Ba2Mn2OSe2F2 (I4/mmm, No. 139) by r²SCAN => modulus of rigidity 33.5 GPa, elastic modulus 85.7 GPa, Poisson's ratio σ 0.28, density 5.54 g/cm3, K 62.2 GPa, universal anisotropy factor AU 0.46